Simulation summary

| Formula | Symmetry | Functional | Result |
|---|---|---|---|
| Pd5AgGe2 | Immm | DFT-r2SCAN | distance to the convex hull 92 meV atom⁻¹; cohesive energy 4.22 eV per atom; electronic DOS g(EF) 0.34 per eV per atom; bare linear specific-heat coefficient γb 6.40 mJ/(mol K²); density ρ 10.38 g/cm³ |
| Sc2Ga3Si2 | C2/m | DFT-r2SCAN | distance to the convex hull 47 meV atom⁻¹; cohesive energy 4.20 eV per atom; electronic DOS g(EF) 0.27 per eV per atom; bare linear specific-heat coefficient γb 4.48 mJ/(mol K²); density ρ 4.96 g/cm³ |
| TiNb4S8 | P63/mmc | DFT-r2SCAN | distance to the convex hull 0.0 meV atom⁻¹; cohesive energy 5.58 eV per atom; electronic DOS g(EF) 0.22 per eV per atom; bare linear specific-heat coefficient γb 6.9 mJ/(mol K²); density ρ 4.71 g/cm³ |
| Li2Mg3Ir2Al | P-4m2 | DFT-r2SCAN | distance to the convex hull 2 meV atom⁻¹; cohesive energy 3.74 eV per atom; electronic DOS g(EF) 0.29 per eV per atom; bare linear specific-heat coefficient γb 5.36 mJ/(mol K²); density ρ 6.86 g/cm³; ΔHf (incl. SOC) -0.462 eV per atom |
| La6Pt5Cu | P-1 | DFT-r2SCAN | distance to the convex hull 104 meV atom⁻¹; cohesive energy 5.65 eV per atom; electronic DOS g(EF) 0.66 per eV per atom; bare linear specific-heat coefficient γb 18.6 mJ/(mol K²); density ρ 10.38 g/cm³; ΔHf (incl. SOC) -0.958 eV per atom |
| Ni3TiS4 | P-43m | DFT-r2SCAN | distance to the convex hull 115 meV atom⁻¹; cohesive energy 4.54 eV per atom; electronic DOS g(EF) 0.33 per eV per atom; bare linear specific-heat coefficient γb 6.24 mJ/(mol K²); density ρ 3.91 g/cm³ |
| SrIr2Sb2 | C2/m | DFT-r2SCAN | distance to the convex hull 67 meV atom⁻¹; cohesive energy 4.77 eV per atom; electronic DOS g(EF) 0.34 per eV per atom; bare linear specific-heat coefficient γb 4.00 mJ/(mol K²); density ρ 10.16 g/cm³; ΔHf (incl. SOC) -0.514 eV per atom |
| CaLaBr4 | C2/c | r2SCAN+rVV10 | distance to the convex hull 23 meV atom⁻¹; cohesive energy 4.23 eV per atom; electronic DOS g(EF) 0.12 per eV per atom; bare linear specific-heat coefficient γb 1.74 mJ/(mol K²); density ρ 4.62 g/cm³ |
| Mg3Ir2Si | Fd-3m | DFT-r2SCAN | distance to the convex hull 0.0 meV atom⁻¹; cohesive energy 4.59 eV per atom; electronic DOS g(EF) 0.28 per eV per atom; bare linear specific-heat coefficient γb 4.02 mJ/(mol K²); density ρ 8.30 g/cm³; ΔHf (incl. SOC) -0.570 eV per atom |
| ScNi5P | P4/mmm | DFT-r2SCAN | distance to the convex hull 65 meV atom⁻¹; cohesive energy 4.87 eV per atom; electronic DOS g(EF) 0.29 per eV per atom; bare linear specific-heat coefficient γb 4.69 mJ/(mol K²); density ρ 7.28 g/cm³ |
| SrCoSb2 | P21/m | r2SCAN+rVV10 | distance to the convex hull 102 meV atom⁻¹; cohesive energy 3.66 eV per atom; electronic DOS g(EF) 0.35 per eV per atom; bare linear specific-heat coefficient γb 3.32 mJ/(mol K²); density ρ 6.28 g/cm³; ΔHf (incl. SOC) -0.530 eV per atom |
| Zr5Zn2Bi | I4/mcm | DFT-r2SCAN | distance to the convex hull 53 meV atom⁻¹; cohesive energy 4.51 eV per atom; electronic DOS g(EF) 0.63 per eV per atom; bare linear specific-heat coefficient γb 11.84 mJ/(mol K²); density ρ 7.69 g/cm³; ΔHf (incl. SOC) -0.288 eV per atom |
| Co3Ga2Ge2 | Immm | DFT-r2SCAN | distance to the convex hull 57 meV atom⁻¹; cohesive energy 4.04 eV per atom; electronic DOS g(EF) 0.38 per eV per atom; bare linear specific-heat coefficient γb 6.30 mJ/(mol K²); density ρ 8.43 g/cm³ |
| IrAuSb4 | P21/c | DFT-r2SCAN | distance to the convex hull 27 meV atom⁻¹; cohesive energy 3.71 eV per atom; electronic DOS g(EF) 0.16 per eV per atom; bare linear specific-heat coefficient γb 2.22 mJ/(mol K²); density ρ 10.33 g/cm³; ΔHf (incl. SOC) -0.262 eV per atom |
| Tl2SrCu2F7 | I4/mmm | DFT-r2SCAN | distance to the convex hull 89 meV atom⁻¹; cohesive energy 3.98 eV per atom; electronic DOS g(EF) 0.17 per eV per atom; bare linear specific-heat coefficient γb 4.8 mJ/(mol K²); density ρ 6.91 g/cm³; ΔHf (incl. SOC) -2.292 eV per atom |
| YFeAl2 | Cmcm | DFT-r2SCAN | distance to the convex hull 105 meV atom⁻¹; cohesive energy 4.32 eV per atom; electronic DOS g(EF) 0.55 per eV per atom; bare linear specific-heat coefficient γb 5.20 mJ/(mol K²); density ρ 4.47 g/cm³ |
| CuRh3O6 | R3 | DFT-r2SCAN | distance to the convex hull 47 meV atom⁻¹; cohesive energy 4.58 eV per atom; electronic DOS g(EF) 0.12 per eV per atom; bare linear specific-heat coefficient γb 2.8 mJ/(mol K²); density ρ 7.52 g/cm³ |
| SrPdCu2Si | Imm2 | DFT-r2SCAN | distance to the convex hull 130 meV atom⁻¹; cohesive energy 4.02 eV per atom; electronic DOS g(EF) 0.49 per eV per atom; bare linear specific-heat coefficient γb 5.80 mJ/(mol K²); density ρ 6.44 g/cm³ |
| ordered Sr0.5Ca0.5SnP | P4mm | r2SCAN+rVV10 | distance to the convex hull 13 meV atom⁻¹; cohesive energy 3.90 eV per atom; electronic DOS g(EF) 0.25 per eV per atom; bare linear specific-heat coefficient γb 1.77 mJ/(mol K²); density ρ 4.41 g/cm³; ΔHf (incl. SOC) -0.869 eV per atom |
| Ni8Sb | I4/mmm | DFT-r2SCAN | distance to the convex hull 56 meV atom⁻¹; cohesive energy 4.42 eV per atom; electronic DOS g(EF) 1.07 per eV per atom; bare linear specific-heat coefficient γb 22.59 mJ/(mol K²); density ρ 9.55 g/cm³; ΔHf (incl. SOC) 0.000 eV per atom |
| MgCoIn4 | Pmma | DFT-r2SCAN | distance to the convex hull 61 meV atom⁻¹; cohesive energy 2.68 eV per atom; electronic DOS g(EF) 0.34 per eV per atom; bare linear specific-heat coefficient γb 4.86 mJ/(mol K²); density ρ 7.08 g/cm³ |
| Y5Ru4In | P4/mmm | DFT-r2SCAN | distance to the convex hull 17 meV atom⁻¹; cohesive energy 5.21 eV per atom; electronic DOS g(EF) 0.55 per eV per atom; bare linear specific-heat coefficient γb 12.9 mJ/(mol K²); density ρ 7.62 g/cm³ |
| Mg2PtZn6 | C2/m | DFT-r2SCAN | distance to the convex hull 67 meV atom⁻¹; cohesive energy 2.25 eV per atom; electronic DOS g(EF) 0.26 per eV per atom; bare linear specific-heat coefficient γb 5.58 mJ/(mol K²); density ρ 7.40 g/cm³; ΔHf (incl. SOC) -0.255 eV per atom |
| CaY3Zr2N6 | C2/m | DFT-r2SCAN | distance to the convex hull 34 meV atom⁻¹; cohesive energy 6.42 eV per atom; electronic DOS g(EF) 0.14 per eV per atom; bare linear specific-heat coefficient γb 4.0 mJ/(mol K²); density ρ 5.83 g/cm³ |